When cubic silver manganese sulfide AgMn$_4$S$_8$ [#216] is calculated with r2SCAN + spin-orbit coupling, the local orbital moment on Ag for spin quantisation along the a axis is 0.010 μB.
We ran r2SCAN + spin-orbit coupling on orthorhombic V-Mn-Co compound V$_6$Mn$_5$Co [#71] and found that its local orbital moment on Co for spin quantisation along the a axis is 0.019 μB.
When cubic Mn-Ir-Pd compound MnIrPd$_6$ [#225] is calculated with r2SCAN + spin-orbit coupling, the Pd orbital moment for magnetization along the c axis is 0.006 μB and the local orbital moment on Pd for spin quantisation along the a axis is -0.002 μB.
When cubic strontium yttrium ruthenate [#225] is calculated with r2SCAN + spin-orbit coupling, the O orbital moment for magnetization along the c axis is 0.003 μB and the local orbital moment on O for spin quantisation along the a axis is 0.003 μB.
When tetragonal V-Co-Ir compound VCo$_2$Ir [#123] is calculated with r2SCAN + spin-orbit coupling, the Co orbital moment for magnetization along the c axis is 0.062 μB, the Ir orbital moment for magnetization along the c axis is 0.040 μB and the local orbital moment on Co for spin quantisation along the a axis is 0.063 μB.
We ran r2SCAN + spin-orbit coupling on Rb2MnVF6 [Fm-3m] and found that its local orbital moment on V for spin quantisation along the a axis is -0.027 μB.
We ran r2SCAN + spin-orbit coupling on Ni3Pt2Au [P4/mmm] and found that its Au orbital moment for magnetization along the c axis is 0.009 μB and its local orbital moment on Au for spin quantisation along the a axis is 0.022 μB.
When CoRh4Ir5 [P4/mmm] is calculated with r2SCAN + spin-orbit coupling, the Co orbital moment for magnetization along the c axis is 0.072 μB and the orbital magnetic moment of cobalt with spins along [110] is 0.096 μB.